Computed values

[HSE06 hybrid DFT] Ti1 Zr2 in P6/mmm: lowest optical phonon at the zone centre (negative if imaginary) = 112.4 cm⁻¹
[r2SCAN meta-GGA] Ca1 Cu1 S3 Sc1 in Pnma: energy above hull = 0.0 meV/atom, cohesive energy = 4.96 eV/atom, density = 3.57 g/cm³
[r2SCAN+rVV10] (101̄1) Ba1 Sb2 Sn2 surface in R3̄m, top layer half a plane of Ba, then Sn: tensile surface stress averaged over directions = 0.4 N/m
[r2SCAN meta-GGA] B4 Mn3 W3 in Amm2 (remark: metallic, and in good metals electrons carry most of the heat): bulk over shear modulus = 1.40, longitudinal sound speed = 6.59 km/s, transverse sound speed = 3.99 km/s, mean sound speed = 4.41 km/s, Debye temperature = 604 K, minimum lattice thermal conductivity = 1.7 W/(m K)
[r2SCAN meta-GGA] (010) Na3 O1 P1 S3 surface in Cmc2₁, top layer Na₂S, then NaS₂: outer atoms move out from slab middle (S) = 0.02 Å, outer atoms move out from slab middle (Na) = -0.18 Å
[HSE06 hybrid DFT] La1 O3 Y1 in R3̄, under biaxial strain of -0.75% in the (112̄0) plane: calculated smallest direct gap = 5.933 eV, energy relative to the unstrained cell = 1.009 meV/atom, mean in-plane stress, positive in tension = -1.374 GPa
[HSE06 hybrid DFT] Ag1 Cu1 La2 O2 Se2 in P4̄m2: electronic permittivity = 6.37, refractive index = 2.52, birefringence = 0.120, reflectance below the gap = 0.187, electronic polarisability = 23.5 Å³ per formula unit
[r2SCAN+rVV10 with HSE06 band edges] P42/mnm RuO2(100) on P3121 GeO2(10-11) (remark: this method failed a lab check: a barrier's change between two metals on one substrate): electron barrier = 2.13 eV, hole barrier = 3.30 eV
[r2SCAN meta-GGA] Ge1 P1 Sc2 in Cmcm: mean Bader basin volume (Sc) = 11.2 Å³, mean Bader basin volume (Ge) = 25.4 Å³, mean Bader basin volume (P) = 28.3 Å³
[r2SCAN+rVV10] Ca1 Nb2 Se4 in Pbcm: shear modulus = 39 GPa, Young's modulus = 100 GPa
[r2SCAN meta-GGA] B4 Cr1 Nb5 Ru10 in P4/m: quadrupole coupling size (B) = 0.121 MHz, highest NQR line (B) = 0.069 MHz
[PET-OMat-S (machine-learned potential)] C1 Cr1 Fe2 Sn1 in P4/mmm, -3% [001] uniaxial strain: lowest optical phonon at the zone centre (negative if imaginary) = 129.9 cm⁻¹
[r2SCAN meta-GGA] O5 Pb3 Ti1 in P2₁: electron mass (at 15° from [10−1]) = 0.88 m_e, electron mass (along b) = 1.0 m_e, electron mass (at 17° from [101]) = 1.7 m_e
[r2SCAN meta-GGA] Au14ZnSn in P4/mmm: states at the Fermi level = 0.30 per eV per atom
[r2SCAN+rVV10] Br6 Cs2 Tl1 Y1 in P2₁/c: electron density of states mass = 1.1 m_e, effective density of conduction states at 300 K = 2.9e+19 per cm³, distance to the next conduction band = 0.00 eV, hole mass = 1.4 m_e, hole density of states mass = 2.2 m_e, effective density of valence states at 300 K = 7.9e+19 per cm³
[r2SCAN meta-GGA] KZn(HPO₄)(H₂PO₄)·H₂O in P1̄: energy above hull = 0.0 meV/atom, cohesive energy = 4.38 eV/atom, density = 2.59 g/cm³